Calculated properties

crystal	symmetry	method	surface energy of the easiest face's energetically favored termination at the upper limit of the C chemical potential [J m-2]	Φ (lowest-energy face, lowest-energy termination, C-rich limit) [eV]
niobium hemicarbide	P$\bar{3}$m1	DFT-r2SCAN	2.62	4.62
HfTa$_2$B$_2$C$_2$	R$\bar{3}$m	DFT-r2SCAN	1.91	3.77